| Crystal | Space group | System | Method | Remark | Result |
|---|---|---|---|---|---|
| β-gallium oxide | - | magnesium at the gallium position next to a hydrogen interstitial defect | HSE | shallow levels aren't counted | highest stable charge state q_max 1 e; most negative stable charge state 0 e |
| 3C-SiC | F-43m | B on Si's site next to a vacancy of Si | HSE | B_Si–v_Si(0) can rearrange into a lower defect; B_Si–v_Si can rearrange into a lower defect; shallow levels aren't counted | highest stable charge state q_max 0 e |